{"compound": "LaNiPdSbAs", "space_group": "P4/nmm", "method": "r²SCAN", "remark": "metallic, and in good metals electrons carry most of the heat", "Pugh's ductility index (B/G)": 2.58, "longitudinal acoustic velocity [km/s]": 4.49, "shear sound velocity [km/s]": 2.27, "mean acoustic wave velocity [km/s]": 2.54, "characteristic Debye temperature Θ [K]": 280, "κ_ph,min [W m-1 K-1]": 0.68}
{"compound": "CoRuO3", "space_group": "Pmn21", "method": "r2SCAN+U", "ρ_calc [g cm⁻³]": 6.29, "signed distance to the hull of all other phases (positive above) [meV/atom]": 22, "density of states at the Fermi level [per eV per atom]": 0.22}
{"compound": "BaSrTi2O6 (100) [I4mm] [perovskite (110)] covered by CuAlS2 (101) [I-42d]", "method": "r2SCAN+rVV10 with HSE06 band edges", "ΔE_v (CuAlS2 relative to BaSrTi2O6) [eV]": 2.38, "ΔE_c (CuAlS2 relative to BaSrTi2O6) [eV]": 2.21}
{"compound": "V6NiPt", "space_group": "Pm-3", "method": "r²SCAN", "shear modulus G [GPa]": 107, "elastic modulus [GPa]": 273, "Poisson's ratio σ": 0.28, "ρ_calc [g cm⁻³]": 8.82, "bulk modulus (K) [GPa]": 205, "elastic anisotropy index Aᵁ": 0.32}